Simulation summary

compound  symmetry  system  functional  calculated VBM–CBM gap [eV]
FeIn3Ti2O10  P2_1  -  HSE06  3.56
TiNi5  Cmmm  (001) plane strained biaxially by -1.5%  HSE06  0.00
Ir2NiGe  Fmmm  -  HSE06  0.00
TiNi4Ga  F-43m  keeping the ZrNi4Ga lattice  HSE06  0.00
TeS2  R-3m  -  HSE06+D3  0.73
SrCa2PbTe3Se  Pm  -  HSE06  2.71
Rb3Sc2AlSb3H3  R3  -  r²SCAN0  3.13
Pb2MgFeO6  R3  -  r²SCAN+U  0.00